Computed values

Task: estimate the r²SCAN result for Yb2Pd2Cd (P4/mbm).
Answer: 5d orbital population per Yb atom (occupied states) 1.9, centre of gravity of the occupied Yb 5d states with respect to the Fermi energy -2.56 eV, 4f orbital population per Yb atom (occupied states) 13.7, centre of gravity of the occupied Yb 4f states with respect to the Fermi energy -0.25 eV, 4d orbital population per Pd atom (occupied states) 9.4 and centre of gravity of the occupied Pd 4d states with respect to the Fermi energy -3.13 eV

Q: What does r²SCAN give for Bi2O2Se (bismuth oxyselenide) (I4/mmm)?
A: The 4p orbital population per Se atom (occupied states) is 4.8 and the occupied Se 4p band centre relative to the VBM is -1.25 eV.

Q: What does r²SCAN give for Cr4Ir5Zn (P4/mmm)?
A: The 3d orbital population per Cr atom (occupied states) is 5.0, the centre of gravity of the occupied Cr 3d states with respect to the Fermi energy is -2.08 eV, the 5d orbital population per Ir atom (occupied states) is 8.0, the centre of gravity of the occupied Ir 5d states with respect to the Fermi energy is -3.13 eV, the 3d orbital population per Zn atom (occupied states) is 9.9 and the centre of gravity of the occupied Zn 3d states with respect to the Fermi energy is -7.28 eV.

Q: What does r2SCAN+U+rVV10 give for Rb3Co2Br8 (R-3m)?
A: The 4p orbital population per Rb atom (occupied states) is 6.0, the centre of gravity of the occupied Rb 4p states with respect to the Fermi energy is -9.48 eV, the 3d orbital population per Co atom (occupied states) is 7.3, the centre of gravity of the occupied Co 3d states with respect to the Fermi energy is -3.19 eV, the 4p orbital population per Br atom (occupied states) is 5.6 and the centre of gravity of the occupied Br 4p states with respect to the Fermi energy is -1.49 eV.

Q: What does r2SCAN+rVV10 give for C9H13NO3 (P-1)?
A: The 2p orbital population per N atom (occupied states) is 3.4 and the occupied N 2p band centre relative to the VBM is -4.71 eV.

Q: What does r2SCAN+U give for CaCuMg14O16 (Pmmm)?
A: The 3d orbital population per Cu atom (occupied states) is 9.2, the occupied Cu 3d band centre relative to the VBM is -3.94 eV, the 2p orbital population per O atom (occupied states) is 5.5 and the occupied O 2p band centre relative to the VBM is -2.93 eV.

Task: estimate the r²SCAN result for La2Rh3CuP4 (P-4m2).
Answer: 3d orbital population per Cu atom (occupied states) 9.7, centre of gravity of the occupied Cu 3d states with respect to the Fermi energy -3.34 eV, 3p orbital population per P atom (occupied states) 3.6 and centre of gravity of the occupied P 3p states with respect to the Fermi energy -4.23 eV

Q: What does r²SCAN give for Fe2Rh5Ir2 (P-1)?
A: The 3d orbital population per Fe atom (occupied states) is 6.5, the centre of gravity of the occupied Fe 3d states with respect to the Fermi energy is -3.52 eV, the 4d orbital population per Rh atom (occupied states) is 8.2, the centre of gravity of the occupied Rh 4d states with respect to the Fermi energy is -3.07 eV, the 5d orbital population per Ir atom (occupied states) is 7.9 and the centre of gravity of the occupied Ir 5d states with respect to the Fermi energy is -3.64 eV.

Task: estimate the r²SCAN result for SrNiPdBi2 (P21/m).
Answer: 6p orbital population per Bi atom (occupied states) 3.7 and centre of gravity of the occupied Bi 6p states with respect to the Fermi energy -3.05 eV

Task: estimate the r²SCAN result for Sc4Co2NiGa (R-3m).
Answer: 4s orbital population per Ga atom (occupied states) 1.2, centre of gravity of the occupied Ga 4s states with respect to the Fermi energy -6.63 eV, 4p orbital population per Ga atom (occupied states) 2.9 and centre of gravity of the occupied Ga 4p states with respect to the Fermi energy -2.16 eV

Task: estimate the r²SCAN result for MnIr3 (C2/m).
Answer: 3d orbital population per Mn atom (occupied states) 5.6, centre of gravity of the occupied Mn 3d states with respect to the Fermi energy -3.01 eV, 5d orbital population per Ir atom (occupied states) 7.9 and centre of gravity of the occupied Ir 5d states with respect to the Fermi energy -3.70 eV

Q: What does r²SCAN give for In4GaSn2 (R-3m)?
A: The 4p orbital population per Ga atom (occupied states) is 1.9, the centre of gravity of the occupied Ga 4p states with respect to the Fermi energy is -3.19 eV, the 5s orbital population per Sn atom (occupied states) is 1.4, the centre of gravity of the occupied Sn 5s states with respect to the Fermi energy is -6.90 eV, the 5p orbital population per Sn atom (occupied states) is 2.5 and the centre of gravity of the occupied Sn 5p states with respect to the Fermi energy is -2.85 eV.

Task: estimate the r²SCAN result for SmCoGa5 (P4/mmm).
Answer: 4p orbital population per Ga atom (occupied states) 2.0 and centre of gravity of the occupied Ga 4p states with respect to the Fermi energy -3.51 eV

Q: What does r²SCAN give for Ba2Zn3Ga5 (P-4m2)?
A: The 4p orbital population per Ga atom (occupied states) is 2.5 and the centre of gravity of the occupied Ga 4p states with respect to the Fermi energy is -2.78 eV.

Task: estimate the r²SCAN result for K3VO3Se (P21/m).
Answer: 3p orbital population per K atom (occupied states) 6.0, occupied K 3p band centre relative to the VBM -12.62 eV, 3d orbital population per V atom (occupied states) 3.1, occupied V 3d band centre relative to the VBM -3.29 eV, 2p orbital population per O atom (occupied states) 4.9 and occupied O 2p band centre relative to the VBM -2.55 eV

Task: estimate the r²SCAN result for BaPt2Zn3 (Cmcm).
Answer: 5p orbital population per Ba atom (occupied states) 6.0, centre of gravity of the occupied Ba 5p states with respect to the Fermi energy -13.93 eV, 5d orbital population per Pt atom (occupied states) 9.4, centre of gravity of the occupied Pt 5d states with respect to the Fermi energy -3.35 eV, 3d orbital population per Zn atom (occupied states) 10 and centre of gravity of the occupied Zn 3d states with respect to the Fermi energy -7.41 eV

Q: What does r²SCAN give for NpRh3Zn2 (P-3m1)?
A: The 6d orbital population per Np atom (occupied states) is 3.0, the centre of gravity of the occupied Np 6d states with respect to the Fermi energy is -3.57 eV, the 5f orbital population per Np atom (occupied states) is 4.1, the centre of gravity of the occupied Np 5f states with respect to the Fermi energy is -1.13 eV, the 4d orbital population per Rh atom (occupied states) is 8.5 and the centre of gravity of the occupied Rh 4d states with respect to the Fermi energy is -2.66 eV.

Q: What does r2SCAN+U give for MnRhTiO6 (P-31c)?
A: The 3d orbital population per Mn atom (occupied states) is 4.8, the centre of gravity of the occupied Mn 3d states with respect to the Fermi energy is -4.71 eV, the 4d orbital population per Rh atom (occupied states) is 7.0, the centre of gravity of the occupied Rh 4d states with respect to the Fermi energy is -3.64 eV, the 3d orbital population per Ti atom (occupied states) is 1.9 and the centre of gravity of the occupied Ti 3d states with respect to the Fermi energy is -4.18 eV.

Q: What does r²SCAN give for TaNbRhIr (I-4m2)?
A: The 5d orbital population per Ir atom (occupied states) is 7.9 and the centre of gravity of the occupied Ir 5d states with respect to the Fermi energy is -3.37 eV.

Q: What does r²SCAN give for Fr3La(PO4)2 (P-3m1)?
A: The 5d orbital population per La atom (occupied states) is 1.2, the occupied La 5d band centre relative to the VBM is -3.48 eV, the 4f orbital population per La atom (occupied states) is 0.2, the occupied La 4f band centre relative to the VBM is -2.18 eV, the 3p orbital population per P atom (occupied states) is 1.1 and the occupied P 3p band centre relative to the VBM is -4.50 eV.

Task: estimate the r²SCAN result for Bi3B7O12 (P-1).
Answer: 6s orbital population per Bi atom (occupied states) 1.9, occupied Bi 6s band centre relative to the VBM -10.54 eV, 6p orbital population per Bi atom (occupied states) 2.4, occupied Bi 6p band centre relative to the VBM -2.55 eV, 2p orbital population per B atom (occupied states) 1.1 and occupied B 2p band centre relative to the VBM -7.83 eV

Q: What does r2SCAN+rVV10 give for Cs2AuBr5 (I4mm)?
A: The 5p orbital population per Cs atom (occupied states) is 6.0, the occupied Cs 5p band centre relative to the VBM is -7.20 eV, the 5d orbital population per Au atom (occupied states) is 9.2, the occupied Au 5d band centre relative to the VBM is -4.04 eV, the 4p orbital population per Br atom (occupied states) is 5.5 and the occupied Br 4p band centre relative to the VBM is -1.87 eV.

Task: estimate the r²SCAN result for Ti3GeC2 MAX phase.
Answer: 3d orbital population per Ti atom (occupied states) 2.8, centre of gravity of the occupied Ti 3d states with respect to the Fermi energy -2.99 eV, 4s orbital population per Ge atom (occupied states) 1.5, centre of gravity of the occupied Ge 4s states with respect to the Fermi energy -8.78 eV, 4p orbital population per Ge atom (occupied states) 2.9 and centre of gravity of the occupied Ge 4p states with respect to the Fermi energy -3.24 eV

Task: estimate the r2SCAN+rVV10 result for C5H7BrO2Pd (P-1).
Answer: 2p orbital population per O atom (occupied states) 4.4, occupied O 2p band centre relative to the VBM -3.90 eV, 4p orbital population per Br atom (occupied states) 5.4 and occupied Br 4p band centre relative to the VBM -2.17 eV

Q: What does r²SCAN give for Zn2MnAl3S8 (R-3m)?
A: The 3d orbital population per Zn atom (occupied states) is 10, the centre of gravity of the occupied Zn 3d states with respect to the Fermi energy is -7.38 eV, the 3d orbital population per Mn atom (occupied states) is 5.2, the centre of gravity of the occupied Mn 3d states with respect to the Fermi energy is -3.72 eV, the 3p orbital population per Al atom (occupied states) is 1.7 and the 3p orbital population per S atom (occupied states) is 4.9.

Task: estimate the r²SCAN result for perovskite potassium magnesium fluoride (Pm-3m).
Answer: 3p orbital population per K atom (occupied states) 6.0, occupied K 3p band centre relative to the VBM -9.25 eV, 2p orbital population per F atom (occupied states) 5.8 and occupied F 2p band centre relative to the VBM -1.20 eV

Q: What does r2SCAN+U+rVV10 give for Na6Mn3Br14 (P3)?
A: The 3d orbital population per Mn atom (occupied states) is 5.2, the occupied Mn 3d band centre relative to the VBM is -3.16 eV, the 4p orbital population per Br atom (occupied states) is 5.6 and the occupied Br 4p band centre relative to the VBM is -1.47 eV.

Q: What does r²SCAN give for Al12Si (Im-3)?
A: The 3p orbital population per Al atom (occupied states) is 2.0, the centre of gravity of the occupied Al 3p states with respect to the Fermi energy is -4.33 eV, the 3p orbital population per Si atom (occupied states) is 2.6 and the centre of gravity of the occupied Si 3p states with respect to the Fermi energy is -5.21 eV.

Task: estimate the r²SCAN result for U4RhGa12 (Im-3m).
Answer: 6d orbital population per U atom (occupied states) 3.0, centre of gravity of the occupied U 6d states with respect to the Fermi energy -3.05 eV, 5f orbital population per U atom (occupied states) 2.9, centre of gravity of the occupied U 5f states with respect to the Fermi energy -0.81 eV, 4d orbital population per Rh atom (occupied states) 8.3 and centre of gravity of the occupied Rh 4d states with respect to the Fermi energy -2.77 eV

Task: estimate the r2SCAN+U result for KNpO2(NO3)3 (C2/c).
Answer: 3p orbital population per K atom (occupied states) 6.0, occupied K 3p band centre relative to the VBM -11.01 eV, 6d orbital population per Np atom (occupied states) 1.6, occupied Np 6d band centre relative to the VBM -3.82 eV, 5f orbital population per Np atom (occupied states) 3.7 and occupied Np 5f band centre relative to the VBM -1.51 eV

Task: estimate the r2SCAN+rVV10 result for Na2ZrBr6 (R-3).
Answer: 4d orbital population per Zr atom (occupied states) 2.5, 4p orbital population per Br atom (occupied states) 5.4 and occupied Br 4p band centre relative to the VBM -1.38 eV

Q: What does r²SCAN give for YIr2Si4 (Pnma)?
A: The 4d orbital population per Y atom (occupied states) is 2.5, the centre of gravity of the occupied Y 4d states with respect to the Fermi energy is -3.71 eV, the 5d orbital population per Ir atom (occupied states) is 8.1, the centre of gravity of the occupied Ir 5d states with respect to the Fermi energy is -4.02 eV, the 3p orbital population per Si atom (occupied states) is 2.7 and the centre of gravity of the occupied Si 3p states with respect to the Fermi energy is -4.46 eV.